Simulation summary

Cd3BeS2Te2 (Pm) was studied in r²SCAN, where its volume of the unit cell (Z = 1) equals 215.5 Å³.
Within GGA-PBE, GaAlN2 (P3m1) is found to have a volume of the conventional unit cell of 44.78 Å³ and a number of atoms in the cell of 4.